crystal & space group & functional & energy above hull (E$_{hull}$) [meV per atom] & cohesive energy (E$_{coh}$) [eV per atom] & total density of states (TDOS) at E$_F$ [per eV per atom] & γ$_{bare}$ [mJ/(mol K²)] & mass density [g/cm³] & E$_{form}$ (SOC) [eV per atom] \\
\hline
Sb$_{16}$Te$_3$ & #166 & r²SCAN+rVV10 & 2 & 2.78 & 0.05 & 2.1 & 6.55 & -0.030 \\
ordered IrGe$_{0.5}$Si$_{0.5}$ & #14 & DFT-r2SCAN & 0.0 & 6.25 & 0.40 & 1.86 & 13.56 & -0.528 \\